CoCr2Na3O6 (C2/m) by PBE+U → total magnetic moment per formula unit 0.00 μB
CuK2S4V (Fddd) by r2SCAN → total magnetization per formula unit 0.00 Bohr magnetons
BiNa2Tl (Fm-3m) by r2SCAN → magnetic moment 0.00 μB per formula unit
Au2O4Sr (I4_1/a) by r2SCAN → magnetic moment per formula unit 0.00 μB
ClO7TaW (P-1) by r²SCAN+rVV10 → total magnetization per formula unit 0.00 Bohr magnetons
AlCr4NaTe8 (F-43m) by r2SCAN → total spin moment 12.00 μB/formula unit
Cl6Hg2KNa (Pmc2_1) by r²SCAN+rVV10 → magnetic moment per formula unit 0.00 μB
Na4NiO6Se (C2) by r²SCAN+U → total spin moment per formula unit 0.00 μB
MnRhRuSi (F-43m) by r2SCAN (remark: other calculations of this phase find no net moment) → net magnetic moment 4.06 μB per formula unit
FeN4Ti6 (Cmcm) by r2SCAN → net magnetic moment 0.00 μB per formula unit
CrMnReV (P4/nmm) by r2SCAN → net magnetic moment 0.62 μB per formula unit
Cd4MnRh2 (P4/mmm) by r2SCAN → magnetic moment per formula unit 0.00 μB
O7TeThW (P2_1/c) by r2SCAN → magnetic moment 0.00 μB/formula unit
Fe13Pt3 (Amm2) by r2SCAN → net moment 38.38 μB/formula unit
BNi2Pd3 (P4_332) by r2SCAN (remark: the magnetic order is undecided) → total magnetic moment per formula unit 1.85 μB
Co8GeSi7 (Cm) by r2SCAN (remark: another spin order may be lower) → total spin moment per formula unit 3.60 μB